DFT results

Task: estimate the GFN1-xTB (tight binding) result for Pt7Sn (space group Fm-3m).
Answer: unit cell volume (32 atoms) 532.6 Å³